Computed values

Formula & Space group & Functional & Result \\
\hline
V$_4$Zn$_4$Cs$_2$O$_{15}$ & C2/c, no. 15 & r²SCAN & average Bader volume per Cs atom 37.8 Å³; average Bader volume per Zn atom 11.1 Å³; average Bader volume per V atom 7.7 Å³; average Bader volume per O atom 18.2 Å³ \\
NbHPo$_2$ & R3m, no. 160 & r²SCAN+rVV10 shifted to the HSE06 gap & calculated blueshift of the absorption onset from the bandgap 0.61 eV; direct optical absorption onset E$_{onset}$ at 10 μm⁻¹ 1.85 eV; optical absorption coefficient for vertical transitions at a wavelength of 589 nm 16 per μm; ideal PCE at 0.5 μm absorber thickness (direct transitions only) 16.1 % \\
NbMnSr$_2$O$_6$ & I4/m, no. 87 & r²SCAN+U & bulk modulus 156 GPa \\
BaCaCd2Ag2 & P-3m1 & PET-OMAD-S (machine-learned potential) & lowest zone-center optical phonon frequency (negative if imaginary) 55.01 1/cm \\